According to DFT (LDA), ScIrCu [Cmcm, #63] has a cell volume V of 182.3 Å³ and a number of formula units Z of 4.
At the r2SCAN+rVV10 level, famatinite-type In₃GaAs₄ shows a conventional cell volume of 425.6 Å³ and a number of formula units Z of 2.
According to r2SCAN+rVV10, MnIrO₄ [Cmmm, #65] has a cell volume V (Z = 2) of 119.6 Å³ and a volume per atom of 9.970 Å³.
At the DFT (r2SCAN) level, Na₃Y₂ScS₆ [C2/m, #12] shows a unit cell volume (24 atoms) of 523.7 Å³.
At the hybrid DFT (HSE06) level, CoAs₂O₆ [P-31m, #162] shows a unit cell volume of 89.10 Å³, a number of formula units Z of 1 and a volume per atom of 9.900 Å³.
According to MACE-MPA-0 (machine-learned potential), yttrium scandate (YScO₃) [P6₃/mmc, #194] has a unit cell volume (10 atoms) of 138.6 Å³.
At the DFT (LDA) level, BaMgNH [P6₃mc, #186] shows a unit cell volume of 135.4 Å³ and a number of atoms in the cell of 8.
At the DFT (r2SCAN) level, barium cuprate (BaCuO₂) [Pnma, #62] shows a conventional cell volume (Z = 4) of 257.9 Å³ and a volume per atom of 16.12 Å³.